r2SCAN+rVV10 predicts that Tl2CeNp2Se6 [#12] has a volume of 32.2 Å³/atom.
DFT (PBEsol) gives MnCu [#123] (remark: doubtful: it relaxed to a cell whose proportions differ from the given one's by over 8%) a density of states within about 0.4 eV of the Fermi level of 0.729 states/eV per atom, a highest zone-centre vibration of the computed cell of 274.2 cm⁻¹ and a largest spin moment on one atom of 2.911 μB.
DFT (PBEsol) gives TiCoGe [Pnma] a volume of 13.4 Å³/atom.
r2SCAN with HSE06 band edges predicts that a N interstitial in ZnCN2 [#122] has a zero phonon line (hole capture at charge 0) of 2.76 eV and a relaxation energy (hole capture at charge 0) of 2.77 eV.